{"compound": "AgSbS", "space_group": "Pnma", "method": "r2SCAN+rVV10", "mean on site force constant (Ag) [N/m]": 49, "mean on site force constant (Sb) [N/m]": 144, "mean on site force constant (S) [N/m]": 118}
{"compound": "AlGaCoO4", "space_group": "P4122", "method": "r2SCAN+U", "mean on site force constant (Co) [N/m]": 212, "mean on site force constant (Ga) [N/m]": 295, "mean on site force constant (Al) [N/m]": 314, "mean on site force constant (O) [N/m]": 253}
{"compound": "NpOCl4", "space_group": "I4/m", "method": "r2SCAN+rVV10", "mean on site force constant (Np) [N/m]": 487, "mean on site force constant (O) [N/m]": 124, "mean on site force constant (Cl) [N/m]": 80}
{"compound": "Sr2ZnPN", "space_group": "P21/m", "method": "r2SCAN", "mean on site force constant (Sr) [N/m]": 92, "mean on site force constant (Zn) [N/m]": 145, "mean on site force constant (P) [N/m]": 101, "mean on site force constant (N) [N/m]": 141}